First-principles data

| crystal | space group | system | functional | remark | result |
|---|---|---|---|---|---|
| Mn2Nb5O4 | I4/mmm | (100) surface, no spin | DFT-r2SCAN | - | surface energy 2.0 J/m² |
| Na2PdP2O7 | No. 15 | - | r2SCAN with spin–orbit coupling | - | valence spin splitting 0.00 meV; valence spin splitting coefficient α 0.00 eV Å; conduction spin splitting 0.00 meV; conduction spin splitting coefficient α 0.00 eV Å |
| TiTa2S6 | No. 12 | - | r2SCAN+rVV10 | - | states at the Fermi level 0.41 per eV per atom |
| TiTcSn4 | No. 140 | - | DFT-r2SCAN | - | formation energy -0.2 eV per atom |
| Cs2RbGe2Br7 | No. 12 | Ge_i, μi fixed by the host's decomposition phases | r2SCAN+rVV10 with HSE06 band edges | further charges may be stable | formation energy with Fermi level at valence band top (charge +2) 0.85 eV; formation energy with Fermi level at valence band top (charge +1) 1.50 eV; formation energy with Fermi level at valence band top (charge 0) 2.26 eV |
| CoNi6Ga | No. 123 | double counting: fixed, bands: pbesol, kelvin: 600 | PBEsol+DMFT at 600 K with a fixed double counting, paramagnetic | - | paramagnet's gap by DMFT 0.0 eV; mass enhancement by DMFT 2.36; electronic heat capacity coefficient γ by DMFT, per formula unit 114.5 mJ/(mol K²); paramagnet's largest lasting local moment along one axis by DMFT 1.31 μB; largest instantaneous local moment along one axis by DMFT 1.77 μB |
| magnesium telluride (MgTe) | No. 216 | [001], [110] shear strain component = +6.75% | DFT-PBEsol | - | lowest optical phonon at the zone centre (negative if imaginary) 238.0 cm⁻¹; mean electronic relative permittivity 5.687; long-wavelength refractive index (mean over directions) 2.385 |
| (01-12)-oriented As3Se2 surface | No. 166 | - | r2SCAN+rVV10 | - | surface energy 0.1 J/m² |
| Na3Sr3GaP4 | P63mc | at 300 K | r2SCAN+rVV10 | - | lattice thermal conductivity (a) 1.4 W/(m K); lattice thermal conductivity (b) 1.4 W/(m K); lattice thermal conductivity (c) 1.7 W/(m K) |
| Mg3Cu5 | No. 65 | - | DFT-r2SCAN | - | absorption of a small sphere in water (400 to 700 nm) 19 μm²/μm³; absorption of a small sphere in water (700 to 1350 nm) 1.5 μm²/μm³ |
| Cs4FeO3 | No. 2 | - | r2SCAN+U+rVV10 | - | mean Bader basin volume (Cs) 34.1 Å³; mean Bader basin volume (Fe) 16.1 Å³; mean Bader basin volume (O) 18.1 Å³ |
| MnP-type zirconium monotelluride | No. 62 | - | DFT-r2SCAN | - | elastic constant (C11) 134 GPa; elastic constant (C12) 74.4 GPa; elastic constant (C13) 79.1 GPa; elastic constant (C22) 128 GPa; elastic constant (C23) 52.9 GPa; elastic constant (C33) 151 GPa |
| L12 trinickel aluminide | - | - | DFT-r2SCAN | - | unscreened plasma energy of free electrons 4.40 eV; lowest plasmon 19.65 eV; plasmonic quality −ε1/ε2 at 633 nm 0.46; sunlight absorbed by an opaque piece 34 %; daylight through a 10 nm film 19 %; mean interband ε2 from 800 to 2500 nm 46 |
| Ni3Si | Pm-3m | at 300 K | DFT-r2SCAN | - | median free path (heat carriers) 18 nm; median speed (heat carriers) 3.2 km/s; median lifetime (heat carriers) 3.9 ps |
| C22H13F | No. 4 | - | r2SCAN+rVV10 | - | electron density of states mass 4.2 m_e; effective density of conduction states at 300 K 2.2e+20 per cm³; distance to the next conduction band 0.05 eV; hole mass 7.6 m_e; hole density of states mass 9.5 m_e; effective density of valence states at 300 K 7.4e+20 per cm³ |
| ScZr2Cu3Al3 | No. 38 | - | MVS | - | density of states within about 0.2 eV of the Fermi level 0.488 states/eV per atom |
| AgSn | No. 63 | recoil-free γ-ray resonance absorption by tin-119 | DFT-r2SCAN | - | isomer shift against CaSnO3 or SnO2 (Sn) 2.69 mm/s; quadrupole splitting (Sn) -0.24 mm/s; field gradient Vzz (Sn) 2.84 ×10²¹ V/m²; field gradient's asymmetry (Sn) 0.46 |
| MgZr3N | Pm-3m | - | MACE-MPA-0 (machine-learned potential) | - | bulk modulus 123 GPa |
| Gd2CoGe2 | No. 12 | - | DFT-r2SCAN | - | elastic constant (C11) 138 GPa; elastic constant (C12) 60.6 GPa; elastic constant (C13) 38.7 GPa; elastic constant (C22) 172 GPa; elastic constant (C23) 42.0 GPa; elastic constant (C33) 170 GPa |
| Co(VO)2(PO4)2·4H2O | P-1 | - | r2SCAN+U | - | computed band gap 2.4 eV |
| In2AlAs3 | C2221 | - | DFT-PBEsol | - | longitudinal speed of sound in a polycrystal 4.469 km/s; transverse speed of sound in a polycrystal 2.450 km/s; elastic Debye temperature 273.8 K |
| CoPt5 | No. 65 | - | MEAM (force field) | - | bulk modulus 266 GPa |
| (112)-oriented Y3Zn4Si4 surface | No. 71 | - | DFT-r2SCAN | - | surface energy 1.2 J/m² |
| Ti2P | No. 62 | - | DFT-r2SCAN | - | unscreened plasma energy of free electrons 2.97 eV; least unscreened plasma energy over polarisations 2.51 eV; lowest plasmon 19.65 eV; sunlight absorbed by an opaque piece 45 %; daylight through a 10 nm film 25 %; width of hyperbolic range 0.00 eV |
| SiO2–Al2O3–ZrO2 glass (71.1 mol% SiO2, 11.1 mol% Al2O3, 17.8 mol% ZrO2) | - | - | DFT-r2SCAN | a learned potential made the glass | static dielectric constant 5.610 |
| ErBe13 | No. 226 | - | DFT-r2SCAN | - | interband ε2 (0.5 eV) 55; interband ε2 (0.75 eV) 19; interband ε2 (1 eV) 13; interband ε2 (1.25 eV) 15; interband ε2 (1.5 eV) 14; interband ε2 (2 eV) 17 |
| α-tin tungstate | - | negative charge carriers (e⁻) | r2SCAN with spin–orbit coupling | - | Seebeck coefficient at 900 K (doping 1e+18 per cm³) -720 μV/K; Seebeck coefficient at 900 K (doping 1e+19 per cm³) -528 μV/K; Seebeck coefficient at 900 K (doping 1e+20 per cm³) -330 μV/K; Seebeck coefficient at 900 K (doping 1e+21 per cm³) -137 μV/K |
| MgV4O8 | No. 6 | - | r2SCAN+U | - | mean Bader charge (Mg) 1.75 e; mean Bader charge (V) 2.08 e; mean Bader charge (O) -1.26 e |
| (001)-oriented KMo3O8 surface | No. 15 | - | r2SCAN+U | - | surface energy 0.2 J/m² |
| In2AlCrO6 | R3 | - | r2SCAN+U shifted to the HSE06 gap | - | refractive index at 589 nm (across c) 2.07; refractive index at 589 nm (along c) 2.01 |
| zinc oxide (ZnO) | - | N_O–Li_i complex | DFT-r2SCAN | N_O–Li_i(+4) may not be converged; the host may rearrange around N_O(+3) | binding energy (positive if they attract) (N_O(+3) + Li_i(+1) → N_O–Li_i(+4)) -0.98 eV |
| K3SmAs2S8 | No. 15 | - | revPBE | - | lattice constant a 10.813 Å; lattice constant b 20.111 Å; lattice constant c 9.405 Å; cell angle β 118.88 degrees |